Ca3YAg4 in #123; r2SCAN; average Bader charge of Ca 1.34 e; average Bader charge of Y 1.60 e; average Bader charge of Ag -1.40 e
Tl2CdGeTe4 in #121; r2SCAN+rVV10; average Bader charge of Tl 0.48 e; average Bader charge of Cd 0.60 e; average Bader charge of Ge 0.45 e; average Bader charge of Te -0.50 e
Y3Ni2Ge4 in #12; r2SCAN; average Bader charge of Y 1.63 e; average Bader charge of Ni -0.46 e; average Bader charge of Ge -0.99 e
Ca2MnWN4 in Pmn21; r2SCAN; average Bader charge of Ca 1.49 e; average Bader charge of Mn 1.30 e; average Bader charge of W 2.38 e; average Bader charge of N -1.66 e
Ba5Mn3O12F in #176; r2SCAN+U; average Bader charge of Ba 1.65 e; average Bader charge of Mn 1.95 e; average Bader charge of O -1.10 e; average Bader charge of F -0.88 e
ScMgZnGa in #216; r2SCAN; average Bader charge of Sc 1.38 e; average Bader charge of Mg 1.57 e; average Bader charge of Zn -1.24 e; average Bader charge of Ga -1.70 e
Fe4Ir2GaSi in #115; r2SCAN; average Bader charge of Fe 0.40 e; average Bader charge of Ir -1.38 e; average Bader charge of Ga 0.47 e; average Bader charge of Si 0.71 e
Mg3Ni9C2P in #164; r2SCAN; average Bader charge of Mg 1.60 e; average Bader charge of Ni -0.21 e; average Bader charge of C -1.09 e; average Bader charge of P -0.75 e
Ta5VIr2 in #115; r2SCAN; average Bader charge of Ta 0.77 e; average Bader charge of V 0.84 e; average Bader charge of Ir -2.35 e
Co5Si3 in #193; r2SCAN; average Bader charge of Co -0.18 e; average Bader charge of Si 0.30 e
RuV3S6 in #182; r2SCAN; average Bader charge of Ru 0.72 e; average Bader charge of V 1.43 e; average Bader charge of S -0.83 e
LaYAlGe in #38; r2SCAN; average Bader charge of La 1.15 e; average Bader charge of Y 1.53 e; average Bader charge of Al -0.43 e; average Bader charge of Ge -2.25 e
Cu2CdSn3S8 in #166; r2SCAN; average Bader charge of Cu 0.55 e; average Bader charge of Cd 1.03 e; average Bader charge of Sn 1.67 e; average Bader charge of S -0.89 e
C14H18O6 in #2; r2SCAN+rVV10; average Bader charge of C 0.37 e; average Bader charge of H 0.12 e; average Bader charge of O -1.22 e
Zr2Pt9Au in #123; r2SCAN; average Bader charge of Zr 1.96 e; average Bader charge of Pt -0.43 e; average Bader charge of Au 0.00 e
ZrFeCoGe2 in #119; r2SCAN; average Bader charge of Zr 1.57 e; average Bader charge of Fe 0.25 e; average Bader charge of Co -0.12 e; average Bader charge of Ge -0.85 e
hexagonal YPdAl; r2SCAN; average Bader charge of Y 1.65 e; average Bader charge of Pd -2.38 e; average Bader charge of Al 0.72 e
LaMgCu in C2/m; r2SCAN; average Bader charge of La 1.07 e; average Bader charge of Mg 0.49 e; average Bader charge of Cu -1.56 e
CsLi2TlCl6 in #8; r2SCAN+rVV10; average Bader charge of Cs 0.88 e; average Bader charge of Li 0.91 e; average Bader charge of Tl 1.40 e; average Bader charge of Cl -0.68 e
NiScIO6 in #163; r2SCAN; average Bader charge of Ni 1.42 e; average Bader charge of Sc 2.12 e; average Bader charge of I 3.61 e; average Bader charge of O -1.19 e
Pd8AuSb2 in C2/m; r2SCAN; average Bader charge of Pd -0.14 e; average Bader charge of Au -0.22 e; average Bader charge of Sb 0.68 e
KTlSn2F6 in C2/c; r2SCAN; average Bader charge of K 0.91 e; average Bader charge of Tl 0.80 e; average Bader charge of Sn 1.52 e; average Bader charge of F -0.79 e
KCr(CO3)(PO4) in #4; r2SCAN+U; average Bader charge of K 0.91 e; average Bader charge of Cr 2.16 e; average Bader charge of C 2.33 e; average Bader charge of P 3.90 e; average Bader charge of O -1.33 e
SrCaGa4O8 in #44; r2SCAN; average Bader charge of Sr 1.69 e; average Bader charge of Ca 1.63 e; average Bader charge of Ga 1.90 e; average Bader charge of O -1.36 e